According to r²SCAN+rVV10, GaGeS in R-3m (at 600 K) has a frequency below which heat is carried (50%) of 67 cm-1 and a frequency below which heat is carried (90%) of 122 cm-1.

According to r²SCAN, monoclinic CuFePt in No. 11 has a states at the Fermi level per eV per atom of its element (Fe 3d) of 0.62, a states at the Fermi level per eV per atom of its element (Pt 5d) of 0.32 and a states at the Fermi level per eV per atom of its element (Cu 3d) of 0.10.

According to r²SCAN+U+rVV10 shifted to the HSE06 gap, MgCo2Mn4O12 in C2 has a refractive index at 589 nm (perpendicular to the ab plane) of 2.17, a refractive index at 589 nm (along b) of 2.60 and a refractive index at 589 nm (along a) of 2.62.

At the r²SCAN shifted to the HSE06 gap level, SrRhTeO6 in P312 shows a refractive index at 589 nm (across c) of 2.67 and a refractive index at 589 nm (along c) of 2.04.

According to HSE06+SOC, electrons in InNbO4 in P2/c has a highest power factor over relaxation time (300 K) of 17 ×10¹⁰ W/(m K² s), a highest power factor over relaxation time (600 K) of 36 ×10¹⁰ W/(m K² s) and a highest power factor over relaxation time (900 K) of 48 ×10¹⁰ W/(m K² s).

At the r²SCAN level, tetragonal S2Se2VZn2 in No. 81 (2 + 2 superlattice) shows a density of states within about 0.4 eV of the Fermi level of 0.257 states/eV per atom, a spin polarisation near the Fermi level of 99.50 % and a largest spin moment on one atom of 1.228 μB.

According to r²SCAN, orthorhombic Ag3Sr3Zn8 in No. 71 has a width of hyperbolic range of 0.00 eV and a mean interband ε2 from 800 to 2500 nm of 46.

According to MACE-MPA-0 (machine-learned potential), Zn2SeO3 in Pn-3m has a formation energy of -0.18 eV per atom.